r²SCAN gives K2PbNpO6 in Fm-3m a density-of-states mass of conduction electrons of 4.5 m_0, an effective density of states in the conduction band at room temperature of 2.4e+20 cm⁻³, an energy distance to the next-lowest conduction band with the same spin orientation of 0.13 eV, a mdh* of 38 m_0, an effective density of states for holes at room temperature of 6e+21 cm⁻³ and an energy separation to the next valence band of the same spin of 0.36 eV.